{"compound": "W3Al8", "space_group": "C2/m", "method": "r2SCAN", "unit cell volume (22 atoms) [Å³]": 327.8}
{"compound": "In10P8SbAs", "space_group": "Pm", "method": "PET-MAD-S 1.6+D3(BJ) (machine-learned potential)", "unit-cell volume [Å³]": 528.3, "number of formula units Z": 1}
{"compound": "Be4Ni3Al5O16", "space_group": "P1", "method": "HSE06", "conventional cell volume (Z = 1) [Å³]": 231.6}
{"compound": "Na2Mg(CO3)2", "space_group": "R-3m", "method": "r2SCAN", "unit cell volume (hexagonal axes) [Å³]": 348.2, "number of formula units Z": 3}
{"compound": "CsMg2Be2As3", "space_group": "Pmmm", "method": "r2SCAN", "unit cell volume (8 atoms) [Å³]": 186.2}
{"compound": "BaPbTiSnO6", "space_group": "Pmmm", "method": "PBEsol+U", "unit cell volume (10 atoms) [Å³]": 131.7}
{"compound": "manganese(II) chloride", "space_group": "C2/m", "method": "rev-vdW-DF2", "unit-cell volume [Å³]": 132.8, "number of atoms in the cell": 6, "volume per atom [Å³]": 22.14}
{"compound": "sodium fluoride", "space_group": "P63/mmc", "method": "PBEsol", "conventional cell volume [Å³]": 60.86, "number of atoms in the cell": 4}
{"compound": "YScB4", "space_group": "P6/mmm", "method": "LDA", "volume of the conventional unit cell (6 atoms) [Å³]": 63.29, "volume per atom [Å³]": 10.55}
{"compound": "CaMgW2O8", "space_group": "I-4", "method": "PBEsol", "unit cell volume (Z = 2) [Å³]": 284.0}
{"compound": "BaSrIn2", "space_group": "R3m", "method": "WC", "cell volume V (hexagonal axes, 12 atoms) [Å³]": 443.2, "volume per atom [Å³]": 36.93}
{"compound": "AlB3N4", "space_group": "Imm2", "method": "LDA", "volume of the conventional unit cell [Å³]": 154.2, "number of formula units Z": 2}
{"compound": "Sr2HfPtO6", "space_group": "Fm-3m", "method": "MACE-MPA-0 (machine-learned potential)", "unit cell volume [Å³]": 537.1, "number of formula units Z": 4, "volume per atom [Å³]": 13.43}
{"compound": "SrTa2Cl12", "space_group": "I-42d", "method": "r2SCAN+rVV10", "volume of the unit cell [Å³]": 1889, "number of formula units Z": 4, "volume per atom [Å³]": 31.49}
{"compound": "BaAuTeF", "space_group": "Cmme", "method": "r2SCAN+rVV10", "unit cell volume (Z = 4) [Å³]": 413.6, "volume per atom [Å³]": 25.85}
{"compound": "Ga6GeAs4Se5", "space_group": "C2", "method": "r2SCAN+rVV10", "cell volume V [Å³]": 772.5, "number of atoms in the cell": 32}